compound  space group  case  method  mean-field Néel temperature by the fit to orders in HSE06 [K]  Curie-Weiss temperature by the fit to orders in HSE06 [K]  magnon bandwidth by the fit to orders in HSE06 [meV]  magnon speed by the fit to orders in HSE06 [km/s]  experimental value
Cr₂O₃  R32  transition: Néel  HSE06 fit to orders  534  -371  124  10.4  Cr2O3 (Al2O3 type, R-3c): Curie-Weiss temperature = -485 K